{"compound": "C7H16B9N", "space_group": "Cc", "method": "r²SCAN+rVV10", "field gradient Vzz (N) [×10²¹ V/m²]": -2.84, "field gradient's asymmetry (N)": 0.56, "quadrupole coupling size (N) [MHz]": 1.40, "highest NQR line (N) [MHz]": 1.25}
{"compound": "HgKRbF6", "space_group": "P3m1", "method": "r²SCAN", "field gradient Vzz (Rb) [×10²¹ V/m²]": -1.39, "field gradient's asymmetry (Rb)": 0.02, "quadrupole coupling size (Rb) [MHz]": 4.49, "highest NQR line (Rb) [MHz]": 2.25, "field gradient Vzz (K) [×10²¹ V/m²]": -0.76, "field gradient's asymmetry (K)": 0.01}
{"compound": "ZnRhSrGe2", "space_group": "I-4m2", "method": "r²SCAN", "field gradient Vzz (Sr) [×10²¹ V/m²]": -0.78, "field gradient's asymmetry (Sr)": 0.00, "quadrupole coupling size (Sr) [MHz]": 5.76, "highest NQR line (Sr) [MHz]": 0.960, "field gradient Vzz (Zn) [×10²¹ V/m²]": 0.71, "field gradient's asymmetry (Zn)": 0.00}
{"compound": "Sc3Co2Al", "space_group": "P4/mmm", "method": "r²SCAN", "field gradient Vzz (Co) [×10²¹ V/m²]": 0.62, "field gradient's asymmetry (Co)": 0.00, "quadrupole coupling size (Co) [MHz]": 6.31, "highest NQR line (Co) [MHz]": 1.35, "field gradient Vzz (Al) [×10²¹ V/m²]": -0.98, "field gradient's asymmetry (Al)": 0.00}
{"compound": "Ca6Sb3As", "space_group": "P2_1/c", "method": "r²SCAN+rVV10", "field gradient Vzz (As) [×10²¹ V/m²]": 4.39, "field gradient's asymmetry (As)": 0.97, "quadrupole coupling size (As) [MHz]": 33.0, "highest NQR line (As) [MHz]": 18.9}
{"compound": "In2AuLa8", "space_group": "C2/m", "method": "r²SCAN", "field gradient Vzz (In) [×10²¹ V/m²]": -6.19, "field gradient's asymmetry (In)": 0.62, "quadrupole coupling size (In) [MHz]": 116, "highest NQR line (In) [MHz]": 18.6}
{"compound": "TaZnO3", "space_group": "P-1", "method": "r²SCAN", "field gradient Vzz (Zn) [×10²¹ V/m²]": 14.0, "field gradient's asymmetry (Zn)": 0.90, "quadrupole coupling size (Zn) [MHz]": 41.4, "highest NQR line (Zn) [MHz]": 11.1, "field gradient Vzz (Ta) [×10²¹ V/m²]": -34.6, "field gradient's asymmetry (Ta)": 0.10}
{"compound": "W2CuCaO8", "space_group": "P-1", "method": "r²SCAN+U", "field gradient Vzz (Ca) [×10²¹ V/m²]": 4.24, "field gradient's asymmetry (Ca)": 0.23, "quadrupole coupling size (Ca) [MHz]": 4.18, "highest NQR line (Ca) [MHz]": 0.891, "field gradient Vzz (Cu) [×10²¹ V/m²]": -13.2, "field gradient's asymmetry (Cu)": 0.14}